First-principles data

Compound  Symmetry  Functional  Result
intermetallic Fe2CoZn  P4/mmm, #123  r2SCAN + spin-orbit coupling  orbital moment of Co for c-axis magnetisation 0.073 μB; Co orbital moment for magnetization along the a axis 0.066 μB
MnGe2I6  P-31m, #162  r2SCAN + spin-orbit coupling  orbital moment of Mn for c-axis magnetisation 0.020 μB; Mn orbital moment for magnetization along [1 −1 0] 0.020 μB
chromium tin molybdenum oxide CrSnMoO6  P4_2nm, #102  r2SCAN + spin-orbit coupling  orbital moment of Cr for c-axis magnetisation -0.029 μB; orbital moment of Mo for c-axis magnetisation -0.047 μB; Cr orbital moment for magnetization along the a axis -0.029 μB; Mo orbital moment for magnetization along the a axis -0.037 μB
rubidium chromium tin oxide RbCrSnO4  Pm, #6  r2SCAN + spin-orbit coupling  m_orb(Cr) for M ∥ b -0.024 μB